lead manganese oxide PbMnO3 [P63mc]
functional: r2SCAN+U
largest local moment: 2.55 μ_B
magnetisation μ0M: 0.00 T
energy of the lowest non-ferromagnetic order relative to the ferromagnetic state: -80.8 meV per magnetic atom

UMn2Si2 [I4/mmm]
functional: r2SCAN
largest local moment: 3.13 μ_B
magnetisation μ0M: 0.00 T
magnitude of the spin polarisation of the Fermi-level density of states: 0.00 %
energy of the lowest non-ferromagnetic order relative to the ferromagnetic state: -90 meV per magnetic atom

thorium iridium boride ThIr3B2 [P6/mmm]
functional: r2SCAN
remark: the magnetic order is undecided
largest local moment: 0.10 μ_B
magnetisation μ0M: 0.00 T
magnitude of the spin polarisation of the Fermi-level density of states: 0.00 %
energy of the lowest non-ferromagnetic order relative to the ferromagnetic state: -3 meV per magnetic atom

iron germanide Fe2Ge [P-62m]
functional: r2SCAN
largest local moment: 2.65 μ_B
magnetisation μ0M: 1.38 T
magnitude of the spin polarisation of the Fermi-level density of states: 54 %
energy of the lowest non-ferromagnetic order relative to the ferromagnetic state: 12 meV per magnetic atom

Mn-Co-Sn compound Mn2Co5Sn [Amm2]
functional: r2SCAN
largest local moment: 3.49 μ_B
magnetisation μ0M: 1.74 T
magnitude of the spin polarisation of the Fermi-level density of states: 72 %
energy of the lowest non-ferromagnetic order relative to the ferromagnetic state: 127 meV per magnetic atom

terbium nickel manganese oxide Tb2NiMnO6 [P21/c]
functional: r2SCAN+U
remark: 4f moments left out
largest local moment: 2.71 μ_B
magnetisation μ0M: 0.53 T
energy of the lowest non-ferromagnetic order relative to the ferromagnetic state: 15 meV per magnetic atom

La2Mn3Cu9As7 [P-6]
functional: r2SCAN
remark: the magnetic order is undecided
largest local moment: 4.13 μ_B
magnetisation μ0M: 0.17 T
magnitude of the spin polarisation of the Fermi-level density of states: 21 %
energy of the lowest non-ferromagnetic order relative to the ferromagnetic state: -101 meV per magnetic atom

gadolinium copper oxide Gd2CuO4 [I4/mmm]
functional: r2SCAN+U
largest local moment: 6.85 μ_B
magnetisation μ0M: 0.00 T
energy of the lowest non-ferromagnetic order relative to the ferromagnetic state: -59 meV per magnetic atom

AgNiFeHfO5 [Pmn21]
functional: r2SCAN+U
largest local moment: 3.74 μ_B
magnetisation μ0M: 0.00 T
energy of the lowest non-ferromagnetic order relative to the ferromagnetic state: -148.2 meV per magnetic atom

aluminum titanium vanadium oxide Al2TiV3O8 [R-3m]
functional: r2SCAN
remark: the magnetic order is undecided
largest local moment: 1.93 μ_B
magnetisation μ0M: 0.13 T
magnitude of the spin polarisation of the Fermi-level density of states: 47 %
energy of the lowest non-ferromagnetic order relative to the ferromagnetic state: -107 meV per magnetic atom

iron palladium sulfide Fe2PdS4 [R-3m]
functional: r2SCAN+rVV10
remark: the magnetic order is undecided
largest local moment: 1.65 μ_B
magnetisation μ0M: 0.40 T
magnitude of the spin polarisation of the Fermi-level density of states: 66 %
energy of the lowest non-ferromagnetic order relative to the ferromagnetic state: 3 meV per magnetic atom

magnesium vanadium oxide Mg8V5O16 [C2/m]
functional: r2SCAN
largest local moment: 1.55 μ_B
magnetisation μ0M: 0.00 T
energy of the lowest non-ferromagnetic order relative to the ferromagnetic state: -38 meV per magnetic atom

Mn3Cr(PO4)4 [Pm]
functional: r2SCAN+U
largest local moment: 3.30 μ_B
magnetisation μ0M: 0.04 T
energy of the lowest non-ferromagnetic order relative to the ferromagnetic state: -8 meV per magnetic atom

lanthanum uranium oxide La3U2O10 [Cm]
functional: r2SCAN+U
largest local moment: 0.88 μ_B
magnetisation μ0M: 0.05 T
energy of the lowest non-ferromagnetic order relative to the ferromagnetic state: 114 meV per magnetic atom

niobium nickel silicide NbNiSi [Cmcm]
functional: r2SCAN
remark: the magnetic order is undecided
largest local moment: 0.20 μ_B
magnetisation μ0M: 0.00 T
magnitude of the spin polarisation of the Fermi-level density of states: 0.00 %
energy of the lowest non-ferromagnetic order relative to the ferromagnetic state: -1 meV per magnetic atom

Ca-Fe-Co-Al compound CaFeCoAl2 [I-4m2]
functional: r2SCAN
largest local moment: 2.69 μ_B
magnetisation μ0M: 0.51 T
magnitude of the spin polarisation of the Fermi-level density of states: 8 %
energy of the lowest non-ferromagnetic order relative to the ferromagnetic state: 13 meV per magnetic atom

iron cobalt germanide Fe6CoGe [Fm-3m]
functional: r2SCAN
largest local moment: 2.81 μ_B
magnetisation μ0M: 2.18 T
magnitude of the spin polarisation of the Fermi-level density of states: 57 %
energy of the lowest non-ferromagnetic order relative to the ferromagnetic state: 117 meV per magnetic atom

Ni5(TeO3)4Cl2 [C2/c]
functional: r2SCAN+U+rVV10
largest local moment: 1.70 μ_B
magnetisation μ0M: 0.00 T
energy of the lowest non-ferromagnetic order relative to the ferromagnetic state: -7 meV per magnetic atom

V-Pd-Ga compound VPd6Ga [P4/mmm]
functional: r2SCAN
largest local moment: 1.58 μ_B
magnetisation μ0M: 0.00 T
magnitude of the spin polarisation of the Fermi-level density of states: 0.00 %
energy of the lowest non-ferromagnetic order relative to the ferromagnetic state: -20 meV per magnetic atom

Fe-Co compound Fe3Co7 [C2/m]
functional: r2SCAN
largest local moment: 3.01 μ_B
magnetisation μ0M: 2.28 T
magnitude of the spin polarisation of the Fermi-level density of states: 62 %
energy of the lowest non-ferromagnetic order relative to the ferromagnetic state: 161 meV per magnetic atom
experiment: Fe3Co7 (Im-3m): saturation magnetisation 1.933 T (298 K)

Co2CrAl [Fm-3m]
functional: r2SCAN
largest local moment: 1.53 μ_B
magnetisation μ0M: 0.77 T
magnitude of the spin polarisation of the Fermi-level density of states: 97 %
energy of the lowest non-ferromagnetic order relative to the ferromagnetic state: 33 meV per magnetic atom
experiment: saturation moment per atom 0.388 μB (at 4.2 or 5 K)

lanthanum zinc nickel sulfide La2ZnNiS5 [Cmc21]
functional: r2SCAN+rVV10
largest local moment: 1.46 μ_B
magnetisation μ0M: 0.00 T
energy of the lowest non-ferromagnetic order relative to the ferromagnetic state: -7 meV per magnetic atom

rhenium technetium oxide Re2TcO7 [I-4m2]
functional: r2SCAN
largest local moment: 1.50 μ_B
magnetisation μ0M: 0.10 T
magnitude of the spin polarisation of the Fermi-level density of states: 33 %
energy of the lowest non-ferromagnetic order relative to the ferromagnetic state: -50 meV per magnetic atom

V-Be compound V2Be [I4/mcm]
functional: r2SCAN
largest local moment: 0.90 μ_B
magnetisation μ0M: 0.00 T
magnitude of the spin polarisation of the Fermi-level density of states: 0.00 %
energy of the lowest non-ferromagnetic order relative to the ferromagnetic state: -38.6 meV per magnetic atom

copper cobalt selenide CuCoSe2 [I-42d]
functional: r2SCAN+rVV10
largest local moment: 2.07 μ_B
magnetisation μ0M: 0.00 T
magnitude of the spin polarisation of the Fermi-level density of states: 0.00 %
energy of the lowest non-ferromagnetic order relative to the ferromagnetic state: -5.5 meV per magnetic atom

Cs-Co-In-Sn compound CsCo3InSn4 [P6/mmm]
functional: r2SCAN+rVV10
remark: the magnetic order is undecided
largest local moment: 1.34 μ_B
magnetisation μ0M: 0.19 T
magnitude of the spin polarisation of the Fermi-level density of states: 16 %
energy of the lowest non-ferromagnetic order relative to the ferromagnetic state: 0.0 meV per magnetic atom

Li2FeF4 [Pbam]
functional: r2SCANh
remark: the magnetic order is undecided
largest local moment: 3.42 μ_B
magnetisation μ0M: 0.00 T
energy of the lowest non-ferromagnetic order relative to the ferromagnetic state: 0.0 meV per magnetic atom

Mn3Fe3Ga2 [P-4m2]
functional: r2SCAN
largest local moment: 3.55 μ_B
magnetisation μ0M: 0.82 T
magnitude of the spin polarisation of the Fermi-level density of states: 32 %
energy of the lowest non-ferromagnetic order relative to the ferromagnetic state: -39 meV per magnetic atom

SrLa12Sn2TcO24 [P1]
functional: r2SCAN
remark: the magnetic order is undecided
largest local moment: 1.61 μ_B
magnetisation μ0M: 0.05 T
energy of the lowest non-ferromagnetic order relative to the ferromagnetic state: 0.0 meV per magnetic atom

iron indium oxide FeInO3 [Pnma]
functional: r2SCAN
largest local moment: 3.82 μ_B
magnetisation μ0M: 0.00 T
energy of the lowest non-ferromagnetic order relative to the ferromagnetic state: -252 meV per magnetic atom

ruthenium vanadium oxide RuV2O7 [Imma]
functional: r2SCAN+rVV10
largest local moment: 0.67 μ_B
magnetisation μ0M: 0.00 T
energy of the lowest non-ferromagnetic order relative to the ferromagnetic state: -94 meV per magnetic atom

calcium copper manganese oxide CaCu4Mn2O8 [I4/mmm]
functional: r2SCAN+U
largest local moment: 3.16 μ_B
magnetisation μ0M: 0.23 T
energy of the lowest non-ferromagnetic order relative to the ferromagnetic state: -78 meV per magnetic atom